Calculated properties

Within r2SCAN+rVV10 shifted to the HSE06 gap, C13H10BrNO2 (space group P-1) is found to have a principal index of refraction at λ = 589 nm with vibration direction 27° from c of 1.61, a refractive index at 589 nm in a direction 11° from the a axis of 1.94 and a RI at 589 nm (vibration direction 32° from b) of 2.37.
Within DFT-r2SCAN, VAl (space group Pmma, No. 51) is found to have a mean imaginary dielectric constant ε₂ due to interband transitions at wavelengths of 800 to 2500 nm of 37.
Within DFT-r2SCAN, Ni6Pt5Ge (space group Immm, No. 71) is found to have a magnetic moment of 0.49 μB/atom.
FeCrO3 (space group R-3, No. 148) (300 K) was studied in r2SCAN+U, where its frequency below which phonons contribute 50% of κL in 100 nm grains equals 130 cm⁻¹ and its frequency below which phonons contribute 90% of κL in 100 nm grains equals 273 cm⁻¹.